DFT results

Formula & Symmetry & Case & Theory & Remark & Result \\
\hline
C14H20CoSi2 & #4 & - & r2SCAN+rVV10 & - & mean electron mass 5.10 electron masses \\
BGO (bismuth germanate) & - & Ni-on-Ge substitution (Ni_Ge) & r2SCAN with HSE06 band edges & further charges may be stable & transition level above valence band (-2/-3) 4.37 eV; transition level above valence band (-3/-4) 4.68 eV; transition level below conduction band (-3/-4) 0.28 eV \\
Cu2NiV3(PO4)6 & #1 & - & r2SCAN+U shifted to the HSE06 gap & - & refractive index at long wavelengths 1.92; electronic permittivity 3.70; refractive index at 589 nm 2.04; birefringence at long wavelengths 0.159; birefringence at 589 nm 0.239; onset of direct absorption at 1 per μm 2.34 eV \\
BaCu2GeS4 & P3121 & - & r2SCAN & - & elastic constant (C11) 107 GPa; elastic constant (C12) 38.7 GPa; elastic constant (C13) 42.3 GPa; elastic constant (C33) 109 GPa; elastic constant (C44) 33.9 GPa; elastic constant (C14) 0.2 GPa \\
LaCeGeSi & #38 & - & r2SCAN & - & electrons per atom (filled shells, Si 3p) 2.8; band centre from the Fermi level (filled shells, Si 3p) -2.43 eV \\
PbBi2S4 & #166 & - & rVV10 & - & energy of formation -0.6 eV per atom \\
NaHg2AlF8 & #12 & - & HSE06 & - & calculated least direct gap 4.31 eV; calculated band gap with spin-orbit coupling 4.04 eV; calculated least direct gap with spin-orbit coupling 4.21 eV \\
K2Sn(NH2)6 & R-3 & Eu on K's site & HSE06 & further charges may be stable & transition level above valence band (+2/+1) 0.72 eV; transition level below conduction band (+2/+1) 3.11 eV \\
amorphous Al40O60 (at.%) & - & Sn-on-Al substitution (Sn_Al), average over sites & HSE06 & this method failed its lab check; a learned potential made the glass & transition level above valence band (+1/0) 3.47 eV; transition level below conduction band (+1/0) 2.00 eV; transition level above valence band (0/-1) 3.02 eV; transition level below conduction band (0/-1) 2.44 eV; transition level above valence band (+1/-1) 3.24 eV; transition level below conduction band (+1/-1) 2.22 eV \\
Ba2NdBiO6 & C2/m & - & r2SCAN & - & electron Frohlich coupling 1.99; electron polaron binding 104 meV; electron polaron mass 0.62 m_e; hole Frohlich coupling 4.65; hole polaron binding 252 meV; mean longitudinal polar phonon 51 meV \\
Mn2ZnC & #166 & - & r2SCAN & - & lattice constant a 2.860 Å; lattice constant c 19.20 Å; density 6.857 g/cm³; mean distance to the nearest neighbour 2.153 Å \\
Mn6(PO4)4·H2O & #9 & - & HSE06 & - & calculated least direct gap 4.77 eV \\